DFT results

interface of strontium zirconate with potassium tantalate on LaScO3(001) by a dielectric-dependent hybrid + spin-orbit coupling (remark: this method failed a lab check: barrier for electrons) => electron barrier from the first layer into the second -1.82 eV
interface of InAlP (62.5% In) with InAlAs (43.75% In) on In0.625Al0.375P(001) by HSE06 + spin-orbit coupling => electron barrier from the first layer into the second -0.139 eV, hole barrier from the first layer into the second -0.458 eV, computed first layer's gap 2.241 eV, computed second layer's gap 1.644 eV
SrZrO3/PbZr0.25Ti0.75O3 on BiScO3(001) by a dielectric-dependent hybrid + spin-orbit coupling (remark: this method failed a lab check: barrier for electrons) => electron barrier from the first layer into the second -1.98 eV
interface of gallium arsenide with aluminum phosphide on GaAs0.0625P0.9375(001) by HSE06 + spin-orbit coupling => electron barrier from the first layer into the second -0.590 eV, hole barrier from the first layer into the second 1.34 eV, computed first layer's gap 1.48 eV, computed second layer's gap 2.23 eV
interface of indium antimonide with magnesium telluride on InSb(110) by HSE06 + spin-orbit coupling (remark: this method failed a lab check: barrier for electrons) => electron barrier from the first layer into the second 1.31 eV
interface of AlAsSb (31.25% Sb) with indium phosphide on InP(001) by HSE06 + spin-orbit coupling => electron barrier from the first layer into the second -0.499 eV, hole barrier from the first layer into the second 0.361 eV, computed first layer's gap 1.52 eV, computed second layer's gap 1.38 eV
interface of β-(Al0.25Ga0.75)2O3 with β-Al1.25In0.25Ga0.5O3 on β-Ga2O3(001) by a dielectric-dependent hybrid + spin-orbit coupling => electron barrier from the first layer into the second 0.285 eV, computed first layer's gap 5.391 eV, computed second layer's gap 5.923 eV
Sr0.5Pb0.5TiO3/SrZr0.5Sn0.5O3 on KTa0.5Nb0.5O3(001) by a dielectric-dependent hybrid + spin-orbit coupling (remark: this method failed a lab check: barrier for electrons) => electron barrier from the first layer into the second 2.541 eV
interface of InGaAs (50% In) with indium phosphide on InP(110) by HSE06 + spin-orbit coupling => electron barrier from the first layer into the second 0.295 eV, hole barrier from the first layer into the second 0.446 eV, computed first layer's gap 0.644 eV, computed second layer's gap 1.384 eV
interface of SiGe (65.625% Ge) with SiGe (43.75% Ge) on Si0.5Ge0.5(001) by HSE06 + spin-orbit coupling => electron barrier from the first layer into the second -0.165 eV, hole barrier from the first layer into the second 0.209 eV, computed first layer's gap 0.911 eV, computed second layer's gap 0.955 eV
interface of ZnCdSe (18.75% Zn) with Cd0.5Mg0.5Se0.625Te0.375 on GaSb(001) by HSE06 + spin-orbit coupling => electron barrier from the first layer into the second 0.640 eV, hole barrier from the first layer into the second -0.128 eV, computed first layer's gap 1.44 eV, computed second layer's gap 1.95 eV
interface of CdZnO (25% Cd) with CdZnO (12.5% Cd) on Cd0.25Zn0.75O(10−10) by HSE06 + spin-orbit coupling => electron barrier from the first layer into the second 0.198 eV, computed first layer's gap 1.901 eV, computed second layer's gap 2.079 eV
β-Ga2O3/β-AlGaO3 on β-Al0.5Ga1.5O3(001) by a dielectric-dependent hybrid + spin-orbit coupling => electron barrier from the first layer into the second 0.944 eV, computed first layer's gap 5.15 eV, computed second layer's gap 6.19 eV
interface of InGaP (62.5% In) with In0.25Ga0.75As0.5P0.5 on In0.1875Ga0.8125As(001) by HSE06 + spin-orbit coupling => electron barrier from the first layer into the second -0.031 eV, hole barrier from the first layer into the second -0.276 eV, computed first layer's gap 1.681 eV, computed second layer's gap 1.375 eV
interface of Mg0.1875Cd0.0625Zn0.75O with Mg0.3125Cd0.0625Zn0.625O on In0.3125Ga0.6875N(0001) by HSE06 + spin-orbit coupling => electron barrier from the first layer into the second 0.181 eV, computed first layer's gap 2.73 eV, computed second layer's gap 2.90 eV
Al0.875Ga0.125As/GaAs on Al0.875Ga0.125As(001) by HSE06 + spin-orbit coupling => electron barrier from the first layer into the second -0.186 eV, hole barrier from the first layer into the second -0.525 eV, computed first layer's gap 1.985 eV, computed second layer's gap 1.274 eV
interface of SiGe (87.5% Ge) with silicon on Si(001) by HSE06 + spin-orbit coupling => electron barrier from the first layer into the second -0.329 eV, hole barrier from the first layer into the second 0.918 eV, computed first layer's gap 0.534 eV, computed second layer's gap 1.123 eV
interface of InGaAs (12.5% In) with AlGaAs (62.5% Al) on GaAs(001) by HSE06 + spin-orbit coupling => electron barrier from the first layer into the second 0.454 eV, hole barrier from the first layer into the second 0.412 eV, computed first layer's gap 1.09 eV, computed second layer's gap 1.95 eV
interface of gallium phosphide with aluminum phosphide on Al0.5Ga0.5P(001) by HSE06 + spin-orbit coupling => electron barrier from the first layer into the second -0.570 eV, hole barrier from the first layer into the second 0.615 eV, computed first layer's gap 2.18 eV, computed second layer's gap 2.23 eV; vs measured: the interface of AlP with GaP (zincblende): valence band offset 0.55 eV (GaP's edge is the higher)
InAs/In0.625Ga0.375As0.75Sb0.25 on InAs(001) by HSE06 + spin-orbit coupling => electron barrier from the first layer into the second 0.120 eV, hole barrier from the first layer into the second -0.285 eV, computed first layer's gap 0.300 eV, computed second layer's gap 0.134 eV
interface of β-AlGaO3 with β-(Al0.375Ga0.625)2O3 on β-(Al0.375Ga0.625)2O3(001) by a dielectric-dependent hybrid + spin-orbit coupling => electron barrier from the first layer into the second -0.277 eV, computed first layer's gap 6.276 eV, computed second layer's gap 5.937 eV
interface of In0.5625Al0.4375As0.875P0.125 with indium phosphide on InP(110) by HSE06 + spin-orbit coupling => electron barrier from the first layer into the second -0.194 eV, hole barrier from the first layer into the second 0.184 eV, computed first layer's gap 1.39 eV, computed second layer's gap 1.38 eV
interface of KTa0.25Nb0.75O3 with lanthanum scandate on KTa0.25Nb0.75O3(001) by a dielectric-dependent hybrid + spin-orbit coupling (remark: this method failed a lab check: barrier for electrons) => electron barrier from the first layer into the second 3.108 eV
interface of Sr0.5Pb0.5ZrO3 with Ca0.5Pb0.5Zr0.75Hf0.25O3 on Sr0.5Pb0.5ZrO3(001) by a dielectric-dependent hybrid + spin-orbit coupling (remark: this method failed a lab check: barrier for electrons) => electron barrier from the first layer into the second 0.260 eV